Calculated properties

* Lu-Mg-Ga compound LuMg2Ga2 in I4/mmm, tetragonal, element: Lu: PBEsol, harmonic, at constant volume harmonic heat capacity at 298 K by PBEsol 117.0 J/(mol K)
* strontium magnesium antimonide SrMg2Sb2 in C2/m, monoclinic: GGA-PBEsol mean linear thermal expansion coefficient at 300 K 14.01 10⁻⁶/K, mean Grüneisen parameter at 300 K 1.284, heat capacity at constant pressure at 300 K 120.80 J/(mol K), entropy at 298.15 K 188.40 J/(mol K)
* C40 VSi2 in P6222: PET-OMAD-S (machine-learned potential) lowest optical phonon at the zone centre (negative if imaginary) 165.4 cm⁻¹, mean linear thermal expansion coefficient at 300 K 8.120 10⁻⁶/K, mean Grüneisen parameter at 300 K 1.534, heat capacity at constant pressure at 300 K 63.42 J/(mol K), entropy at 298.15 K 56.40 J/(mol K); vs observed: linear thermal expansion coefficient = 11 10⁻⁶/K (hexagonal), heat capacity = 15.379 cal/(mol K) (298 K), standard entropy = 59 J/(mol K) (hexagonal, 298 K)
* FO3SbTe in P21, monoclinic: a learned potential, harmonic, on a structure that the potential relaxed and DFT didn't ratio of the lowest phonon gap's upper edge to its lower (1 if there is no gap) by a learned potential 1.02, zero-point energy by a learned potential 58.0 meV per atom, vibrational entropy at 298 K by a learned potential 150.0 J/(mol K)